Computed values

Within r²SCAN+rVV10, Ba6Te3Se2S (#12) (at 600 K) is found to have a median phonon mean free path for heat conduction of 17 nm, a v_median of heat-carrying phonons of 1.6 km s⁻¹ and a τ_median of heat-conducting phonons of 9.1 ps.
Within r²SCAN+rVV10 and r²SCAN, the cesium telluride Cs2Te5 (#63) is found to have a strongest infrared line wavenumber of 77 cm-1, an integrated IR intensity (strongest peak) of 344 km/mol, a sum of IR intensities of 843 km/mol and a highest polar longitudinal optical phonon frequency of 172 cm-1.
CoSe (P-3m1) was studied in DFT-HSE06, where its calculated monolayer bandgap Eg equals 2.03 eV.
A neutral Sb vacancy in Ga4SbAs3 (P-43m) (Sb-rich) was studied in r²SCAN+rVV10, where its energy of formation equals 3.22 eV.